With PBEsol+DMFT, we obtain for SrMoNO2 (space group No. 123) an electronic heat capacity coefficient γ of 3.515 mJ/(mol K²).
With PBEsol+DMFT, we obtain for MgIrNi2C (space group P4/mmm) an electronic heat capacity coefficient γ of 6.480 mJ/(mol K²).